First-principles data

Compound & Space group & Functional & Result \\
\hline
Sc2Ag5Al & R-3m & PET-OMat-S (machine-learned potential) & unit cell volume (hexagonal axes) 440.4 Å³; number of atoms in the cell 24 \\
Fe3GaTl2 & P4/mmm & MACE-MPA-0 (machine-learned potential) & unit cell volume 99.96 Å³; number of atoms in the cell 6 \\
Y$_{2}$ScIn$_{2}$ & Immm, no. 71 & DFT-PBEsol & unit cell volume 265.6 Å³; number of formula units Z 2; volume per atom 26.56 Å³ \\
BaInCrF$_{7}$ & C2/c, no. 15 & PBE+U & unit cell volume 621.2 Å³; number of atoms in the cell 40; volume per atom 15.53 Å³ \\
LiTaF$_{6}$ & Fm$\bar{3}$m, no. 225 & DFT (r2SCAN) & unit cell volume 474.0 Å³; number of formula units Z 4 \\
HgSiN$_{2}$ & P3m1, no. 156 & DFT (r2SCAN) & unit cell volume (4 atoms) 49.24 Å³; volume per atom 12.31 Å³ \\
AuCu & Pmmn, no. 59 & PET-OMAD-S (machine-learned potential) & unit cell volume (4 atoms) 57.19 Å³ \\
MgCu2-type CeAl$_{2}$ & - & revTPSS & unit cell volume (Z = 8) 491.3 Å³ \\